Computed values

CrB-type nickel monoboride; PET-OMat-S (machine-learned potential); volume of the unit cell: 64.20 Å³; number of atoms in the cell: 8